* MgP₂ [Cmce]: r²SCAN unit cell volume 675.4 Å³, number of formula units Z 12
* Rb2Sn2O3 [I213]: r²SCAN unit cell volume (28 atoms) 650.2 Å³
* Ni₂Nb [Immm]: PBEsol unit cell volume (6 atoms) 75.78 Å³, volume per atom 12.63 Å³
* hcp Ag [P63/mmc]: PBEsol unit cell volume 33.37 Å³, number of atoms in the cell 2